Computed values

Within r²SCAN, MgAlPTe [P3m1] is found to have an energy of formation of -0.71 eV/atom.